DFT-PBEsol gives InGaAl2N4 (indium gallium aluminum nitride) [P-42m] (remark: without LO-TO splitting) a highest zone-center phonon frequency of 667 cm-1.
DFT-HSE06 gives the point defect V_La (q = 0) in BaLaAuTe3 (barium lanthanum gold telluride) [Cmcm] (36-atom supercell, referenced to the pure elements) (remark: doubtful: it includes the strain energy of another functional's geometry) a formation energy of 7.31 eV.
HSE06 with spin-orbit coupling gives CaAgBi intermetallic [Pnma] a band gap by HSE06 with spin-orbit coupling of 0.11 eV and an inversion energy by HSE06 (negative if inverted) of -0.48 eV.
r2SCAN+rVV10 gives C12H12Br2Cl2CuN2 [P-1] a mean Bader charge (N) of -1.31 e, a mean Bader charge (H) of 0.07 e, a mean Bader charge (Cu) of 0.94 e, a mean Bader charge (C) of 0.20 e, a mean Bader charge (Br) of -0.57 e and a mean Bader charge (Cl) of -0.21 e.
r2SCAN+rVV10 predicts that CsAuS (cesium gold sulfide) [Cmcm] has a bulk modulus of 19 GPa.
r2SCAN+rVV10 predicts that SiTeS4 [P-1] has a volume of 27.1 Å³/atom.
DFT-r2SCAN predicts that Mg14ZnGa intermetallic [P-6m2] has an interband ε2 (0.5 eV) of 153, an interband ε2 (0.75 eV) of 148, an interband ε2 (1 eV) of 71, an interband ε2 (1.25 eV) of 55, an interband ε2 (1.5 eV) of 35 and an interband ε2 (2 eV) of 12.
r2SCAN+rVV10 gives Pm-3m LaAlO3(110) on Fm-3m AgBr(100) a work of separation of 0.63 J/m², a shortest distance across of 2.25 Å and an interface dipole of -0.37 eV.
DFT-PBEsol predicts that Sr3Ca3Zn2 intermetallic [Pmmm] has a formation energy of -0.08 eV/atom.
DFT-r2SCAN gives ScGaAlN3 (scandium gallium aluminum nitride) [Imm2] (-1% isotropic strain within the (001) plane) a lattice constant a of 2.974 Å, a lattice constant b of 4.308 Å, a lattice constant c of 9.024 Å, a density of 5.276 g/cm³, a mean distance to the nearest neighbour of 2.059 Å and a shortest distance from N to its first shell of neighbours of 2.020 Å.
r2SCAN with HSE06 band edges gives the point defect S_F in IrF3 (iridium fluoride) [R-3c] (defect formation energy minimized over growth conditions) a formation energy with Fermi level at valence band top (charge +1) of 0.37 eV, a formation energy with Fermi level at valence band top (charge 0) of 1.11 eV and a formation energy with Fermi level at valence band top (charge -1) of 3.64 eV.
DFT-r2SCAN gives BaCaPd2In2 intermetallic [P-3m1] a formation energy of -0.68 eV/atom.
r2SCAN+rVV10 predicts that SrAu2Bi4 [Cmmm] has an exfoliation energy of 36.0 meV/Å², an exfoliation energy of 110 meV/atom, a layer states at Fermi level of 0.35 per eV per atom, a layer work function of 4.41 eV and a layer thickness between outermost nuclei of 6.42 Å.
DFT-HSE06 gives ScTiAu4Al2 intermetallic [P4/mmm] a volume of 17.0 Å³/atom.
r2SCAN+rVV10 gives amorphous In65Ga35 oxide (remark: a learned potential made the glass) a density of 6.398 g/cm³, a Young's modulus of 109.398 GPa, a mean coordination of the cations of 5.275, a mean bond length of 2.078 Å and a formation energy of -1.861 eV/atom.
DFT-r2SCAN gives W3Mo5 intermetallic [Cmmm] a plasma frequency of 7.41 eV, a rms Fermi velocity of 8.05 ×10⁵ m/s, a resistivity times mean free path of 7.52 ×10⁻¹⁶ Ω m², a lowest plasma frequency of 7.32 eV, a highest plasma frequency of 7.52 eV and a resistivity times mean free path along best axis of 7.29 ×10⁻¹⁶ Ω m².
DFT-r2SCAN gives MgAg2Zn2 intermetallic [P4/mbm] a unscreened plasma energy of free electrons of 6.24 eV, a least unscreened plasma energy over polarisations of 5.92 eV, a lowest plasmon of 10.77 eV, a plasmonic quality −ε1/ε2 at 633 nm of 0.72, a sunlight absorbed by an opaque piece of 25 % and a daylight through a 10 nm film of 13 %.
DFT-r2SCAN gives BaSrAl2Si2 [P-3m1] a states at the Fermi level of 0.42 per eV per atom.
DFT-r2SCAN predicts that Sr2AlSbO6 [Fm-3m] has an energy above hull of 0.0 meV/atom, a cohesive energy of 5.46 eV/atom, a density of 5.94 g/cm³ and a formation energy with spin-orbit coupling of -2.781 eV/atom.
DFT-r2SCAN predicts that a (110) slab of Y11Sn10 intermetallic [I4/mmm] (terminated by a half layer of Sn, with 2 Sn and YSn2 beneath) has a tensile surface stress averaged over directions of 1.4 N/m.
DFT-r2SCAN gives Sc6P2S3 [C2/m] a width of hyperbolic range of 0.00 eV and a mean interband ε2 from 800 to 2500 nm of 28.
r2SCAN+U and PBEsol+U predicts that Bi3FeO7 (bismuth iron oxide) [P2_1] (remark: signs depend on the cell's orientation) has a piezoelectric strain coefficient (d14) of -0.3 pC/N, a piezoelectric strain coefficient (d16) of -7.7 pC/N, a piezoelectric strain coefficient (d21) of 2.6 pC/N, a piezoelectric strain coefficient (d22) of -8.0 pC/N, a piezoelectric strain coefficient (d23) of -1.8 pC/N and a piezoelectric strain coefficient (d25) of 0.3 pC/N.
DFT-HSE06 predicts that C20H24Mo2N2O8 [P-1] has a calculated band gap of 2.35 eV.
r2SCAN+rVV10 gives Sr4P (strontium phosphide) [Pm-3m] a formation energy of -0.55 eV/atom.
DFT-r2SCAN gives Nb6WPt intermetallic [I4/mmm] a volume of 17.4 Å³/atom.
GW (G0W0 from r2SCAN) predicts that GaAl3P4 (gallium aluminum phosphide) [P-43m] has a calculated least direct gap of 2.60 eV, a quasiparticle weight at valence top of 0.77, a quasiparticle weight at conduction bottom of 0.80, a calculated band gap with spin-orbit coupling of 2.58 eV and a calculated least direct gap with spin-orbit coupling of 2.58 eV.
PBE0 predicts that the (Ca_Al–Mg_Al) defect complex in alpha-Al2O3 (remark: the host may rearrange around Ca_Al–Mg_Al(+2)) has a binding energy (positive if they attract) (Ca_Al(+1) + Mg_Al(+1) → Ca_Al–Mg_Al(+2)) of 0.86 eV.
DFT-HSE06 gives NaBeP (sodium beryllium phosphide) [P-6m2] a lowest optical phonon at the zone centre (negative if imaginary) of 147.0 cm⁻¹.
r2SCAN+rVV10 predicts that MnCo2B4 (manganese cobalt boride) [Immm] has a net magnetic moment of 0.30 μB/atom.
r2SCAN+U gives Tl2Cu(SeO4)2·6H2O Tutton's salt a site moments (Cu) of 0.78 μB.
DFT-r2SCAN predicts that MgCu3Al2 [P4/mmm] has a field gradient Vzz (Mg) of 0.20 ×10²¹ V/m², a field gradient's asymmetry (Mg) of 0.00, a quadrupole coupling size (Mg) of 0.967 MHz, a highest NQR line (Mg) of 0.290 MHz, a field gradient Vzz (Al) of -0.24 ×10²¹ V/m² and a field gradient's asymmetry (Al) of 0.00.
DFT-r2SCAN gives ScCu2Al3 intermetallic [P6/mmm] an elastic constant (C11) of 206 GPa, an elastic constant (C12) of 50.6 GPa, an elastic constant (C13) of 63.7 GPa, an elastic constant (C33) of 241 GPa and an elastic constant (C44) of 86.2 GPa.